Simulation summary

Formula, Symmetry, Functional, Result
BaPd2Y, "Pmmn, No. 59", r2SCAN meta-GGA, unit cell volume (Z = 2) 216.1 Å³
F4LuS4Sc3, "I4mm, No. 107", r2SCAN meta-GGA, unit cell volume (Z = 2) 339.9 Å³
InMgZn2, "Cmmm, No. 65", r2SCAN meta-GGA, unit-cell volume (8 atoms) 151.0 Å³
hexagonal Na3P, P63/mmc, DFT (PBEsol), volume of the unit cell 183.7 Å³; number of formula units Z 2
hcp Al, P63/mmc, EAM (force field), volume of the unit cell 33.54 Å³; number of atoms in the cell 2
AcCrO3, "Pm-3m, No. 221", r²SCAN+U, cell volume V (Z = 1) 61.15 Å³
In3La2Zn, "Pmm2, No. 25", r2SCAN meta-GGA, cell volume (6 atoms) 163.3 Å³
ZrTiN2, P4/mmm, PET-OMAD-S (machine-learned potential), conventional cell volume 42.61 Å³; number of atoms in the cell 4
C2Cl4N3P, Cmcm, r²SCAN+D3(BJ), unit cell volume 773.8 Å³; number of atoms in the cell 40
La5Si2O12, C2/m, HSE06 hybrid DFT, conventional cell volume (38 atoms) 541.7 Å³
LuPd2Zn, "Fm-3m, No. 225", DFT (PBE), cell volume 280.0 Å³; number of formula units Z 4
GaMg, "P-6m2, No. 187", WC, conventional cell volume (2 atoms) 38.76 Å³
Ni, "Fm-3m, No. 225", DFT-LDA, volume of the conventional unit cell 40.23 Å³; number of atoms in the cell 4
CuNiRu2, "P3m1, No. 156", DFT-LDA, unit cell volume (Z = 1) 48.43 Å³
Ni3SiZn2, "R-3m, No. 166", HSE06 hybrid DFT, cell volume (hexagonal axes) 218.2 Å³; number of atoms in the cell 18
Ba6MoO12W, "R-3, No. 148", HSE06 hybrid DFT, cell volume V (hexagonal axes) 1098 Å³; number of atoms in the cell 60; volume per atom 18.30 Å³